DFT results

orthorhombic CuAg9 [Pmmm, no. 47] by r²SCAN => states at the Fermi level 0.27 per eV per atom